Simulation summary

C4H4O4Pb in P2_1/c / r2SCAN+rVV10 / layer thickness between outermost atomic planes 9.01 angstrom / center-to-center distance between adjacent layers in the bulk 9.16 angstrom / minimum interlayer atom–atom distance 2.38 angstrom